r2SCAN predicts that the (100) face of tetrataenite (NiFe) (terminated by a half layer of Ni, with Fe beneath) has a local moment on the nickel atoms nearest the surface of 0.85 Bohr magnetons and a local moment on the iron atoms nearest the surface of 3.09 Bohr magnetons. r2SCAN gives tetragonal intermetallic ZrTi2Al4(100) surface (I4/mmm) (terminated by 2 Al, with ZrTi2 beneath) a local moment on the titanium atoms nearest the surface of 0.56 Bohr magnetons. r2SCAN gives the (100) face of monoclinic BiIrO4 (bismuth iridium oxide) (P2_1/c) (O-terminated, with Bi beneath) a local moment on the iridium atoms nearest the surface of 0.61 Bohr magnetons. r2SCAN predicts that the (111) surface of Ce3Tl5 (Cmcm) (ending in Ce over Ce and 3 Tl) has a local moment on the cerium atoms nearest the surface of 1.23 Bohr magnetons.